{"formula": "orthorhombic Ta2O5", "sg": "Pbam, #55", "xc": "DFT (PBEsol)", "unit-cell volume (14 atoms) [Å³]": 243.8}
{"formula": "Cu2F3", "sg": "C2/c", "xc": "DFT (r2SCAN)", "unit-cell volume (Z = 4) [Å³]": 237.2}
{"formula": "HfTiNO", "sg": "R3m", "xc": "DFT (PBE)", "unit-cell volume (hexagonal axes, Z = 3) [Å³]": 130.4}
{"formula": "CaF2", "sg": "P4/mmm", "xc": "PBE+D4", "unit-cell volume [Å³]": 42.52, "number of atoms in the cell": 3, "volume per atom [Å³]": 14.17}